Calculated properties

Within r2SCAN, Pt2Al is found to have a relative formation volume of -5.70 %, a ΔHf of -262.23 kJ/mol, a ΔE vs. competing phases of -5.85 kJ/mol, a Young's modulus of 248.000 GPa, a B0 of 226.2 GPa and a shear modulus of 94.1 GPa.
cubic Fe4RuV (F-43m) (lattice parameters set to TaRuFe4 values) was studied in PBEsol+DMFT, where its Sommerfeld coefficient γ equals 129.90 mJ/(mol K²).
Within r2SCAN+U, K3LiV2F9 (C2/m) is found to have an energy above hull (E_hull) of 10 meV atom⁻¹, a DOS at EF of 0.16 per eV per atom, a bare Sommerfeld coefficient of 5.7 mJ/(mol K²) and a D_calc of 3.35 g/cc.
Sc6SbS5 (C2/m) was studied in r2SCAN, where its energy above hull (E_hull) equals 63 meV atom⁻¹, its cohesive energy Ec equals 5.35 eV/atom, its DOS at EF equals 0.48 per eV per atom, its bare Sommerfeld coefficient equals 13.6 mJ/(mol K²), its D_calc equals 4.03 g/cc and its heat of formation with spin-orbit effects included equals -1.893 eV/atom.
triclinic Zr2TiHfO2 (P1) (at a pressure of 3 GPa) was studied in PBEsol+DMFT, where its Sommerfeld coefficient γ equals 4.770 mJ/(mol K²).
orthorhombic IrScGe (Pnma) was studied in r2SCAN, where its energy above hull (E_hull) equals 0.0 meV atom⁻¹, its cohesive energy Ec equals 6.05 eV/atom, its DOS at EF equals 0.24 per eV per atom, its bare Sommerfeld coefficient equals 1.74 mJ/(mol K²), its D_calc equals 10.3 g/cc and its heat of formation with spin-orbit effects included equals -1.027 eV/atom.
amorphous In81Ga19 oxide was studied in r2SCAN+rVV10 (remark: a learned potential made the glass), where its S_vib at T = 300 K equals 2.65 k_B per atom and its zero-point energy equals 61.7 meV atom⁻¹.
orthorhombic CuBi2CsS4 (Cmc21) was studied in r2SCAN+rVV10, where its molar heat capacity at constant volume at 50 K equals 87.2 J/(mol K), its molar heat capacity at constant volume at 100 K equals 142.4 J/(mol K), its molar heat capacity at constant volume at 200 K equals 180.0 J/(mol K), its molar heat capacity at constant volume at 298 K equals 190.4 J/(mol K), its molar heat capacity at constant volume at 600 K equals 196.8 J/(mol K) and its molar heat capacity at constant volume at 1000 K equals 198.4 J/(mol K).
Within r2SCAN, cubic ordered Cr3Ga0.5Al0.5 (Pm-3) is found to have a molar heat capacity at constant volume at 50 K of 17.2 J/(mol K), a molar heat capacity at constant volume at 100 K of 53.6 J/(mol K), a molar heat capacity at constant volume at 200 K of 83.6 J/(mol K), a molar heat capacity at constant volume at 298 K of 91.6 J/(mol K), a molar heat capacity at constant volume at 600 K of 97.6 J/(mol K) and a molar heat capacity at constant volume at 1000 K of 99.2 J/(mol K).
monoclinic Au2Ca6P (P21/c) was studied in r2SCAN, where its energy above hull (E_hull) equals 83 meV atom⁻¹, its cohesive energy Ec equals 3.25 eV/atom, its DOS at EF equals 0.43 per eV per atom, its bare Sommerfeld coefficient equals 9.18 mJ/(mol K²), its D_calc equals 3.92 g/cc and its heat of formation with spin-orbit effects included equals -0.732 eV/atom.
Within r2SCAN+rVV10, glassy Te-Ge-Se (26 at.% Ge and 24 at.% Se, balance Te) (remark: a learned potential made the glass) is found to have a S_vib at T = 300 K of 5.45 k_B per atom and a zero-point energy of 22.6 meV atom⁻¹.
Within PBEsol, cubic Bi3In4P (P-43m) is found to have a directionally averaged linear coefficient of thermal expansion (CTE) at 300 K of 3.732 10⁻⁶/K, an overall Grueneisen parameter (T = 300 K) of 0.394, a Cp at 300 K of 193.04 J/(mol K) and a third-law entropy at 298.15 K of 374.48 J/(mol K).
Within r2SCAN, hexagonal Pt5Pu (P6/mmm) is found to have an energy above hull (E_hull) of 0.0 meV atom⁻¹, a cohesive energy Ec of 5.95 eV/atom, a DOS at EF of 0.87 per eV per atom, a bare Sommerfeld coefficient of 12.24 mJ/(mol K²), a D_calc of 18.46 g/cc and a heat of formation with spin-orbit effects included of -0.656 eV/atom. As measured, Pt5Pu (phase not stated) has a formation enthalpy of -265 kJ/mol (298 K, Knudsen effusion mass spectrometry).
tetragonal Rh5CrMg2B2 (P4/mbm) was studied in r2SCAN, where its energy above hull (E_hull) equals 0.0 meV atom⁻¹, its cohesive energy Ec equals 5.16 eV/atom, its DOS at EF equals 0.27 per eV per atom, its bare Sommerfeld coefficient equals 6.3 mJ/(mol K²) and its D_calc equals 8.26 g/cc.
tetragonal ordered Hf0.5Zr0.5C (P4/mmm) was studied in r2SCAN, where its molar heat capacity at constant volume at 50 K equals 4.8 J/(mol K), its molar heat capacity at constant volume at 100 K equals 15.0 J/(mol K), its molar heat capacity at constant volume at 200 K equals 29.4 J/(mol K), its molar heat capacity at constant volume at 298 K equals 37.6 J/(mol K), its molar heat capacity at constant volume at 600 K equals 46.2 J/(mol K) and its molar heat capacity at constant volume at 1000 K equals 48.4 J/(mol K).
tetragonal cesium tetraphenylborate (C24H20BCs) (I-42m) was studied in r2SCAN+rVV10, where its molar heat capacity at constant volume at 50 K equals 92 J/(mol K), its molar heat capacity at constant volume at 100 K equals 161 J/(mol K), its molar heat capacity at constant volume at 200 K equals 267 J/(mol K), its molar heat capacity at constant volume at 298 K equals 386 J/(mol K), its molar heat capacity at constant volume at 600 K equals 690 J/(mol K) and its molar heat capacity at constant volume at 1000 K equals 883 J/(mol K).